| Formula | Symmetry | Case | Theory | Result |
|---|---|---|---|---|
| zinc blende ZnSe | F-43m | uniaxially strained by -1.6% along [001] | r2SCAN | strain energy Es 0.957 meV per atom; uniaxial stress (tension positive) -0.827 GPa |
| Al2InGa3As6 | P31m | +0.8% biaxial strain in the (0001) plane | GFN1-xTB (tight binding) | strain energy Es 1.214 meV per atom; average in-plane normal stress (+ tensile, − compressive) 0.972 GPa |